compound	symmetry	system	functional	workfunction [eV]
rhombohedral SrNiCu2Ga4 (10-10) surface	R-3m	3.6 Å thick film	BEEF-vdW	4.11
B2 TmTl (100) surface	-	outermost layer Tm, subsurface Tl	r²SCAN	3.40